r2SCAN gives amorphous Fe48Co22Si19B11 (remark: a learned potential made the glass) a harmonic heat capacity (500 K) of 0.512 J/(g K) and a harmonic heat capacity (600 K) of 0.520 J/(g K).